DFT results

MnPo (F$\bar{4}$3m), temperature: 300; Boltzmann equation in r²SCAN+rVV10 (remark: without scattering by spins); isotropically averaged lattice contribution to the thermal conductivity at 300 K (vdW-corrected r2SCAN) 4.23 W/m-K; lattice contribution to the thermal conductivity along the least conducting axis at 300 K, calculated by solving the BTE with the r²SCAN functional 4.23 W/m-K; max/min LTC anisotropy at 300 K (DFT-r2SCAN + BTE) 1.00
chalcopyrite CdSnP2 (I-42d), temperature: 300; Boltzmann equation in r²SCAN+rVV10; isotropically averaged lattice contribution to the thermal conductivity at 300 K (vdW-corrected r2SCAN) 16.8 W/m-K; lattice contribution to the thermal conductivity along the least conducting axis at 300 K, calculated by solving the BTE with the r²SCAN functional 16.69 W/m-K; max/min LTC anisotropy at 300 K (DFT-r2SCAN + BTE) 1.01; average phonon linewidth-to-frequency ratio at 300 K from the Boltzmann transport equation with r2SCAN 0.48 %; coherence fraction κ$_C$/(κ$_P$ + κ$_C$) at 300 K from r2SCAN BTE calculations 0.61 % [expt.: thermal conductivity = 14 W/(m K) (chalcopyrite, 300 K)]